Computed values

Mg₁₀SeSTe₈ (space group C222, #21) was studied in DFT-PBEsol, where its volume of the unit cell equals 1253 Å³ and its number of atoms in the cell equals 40.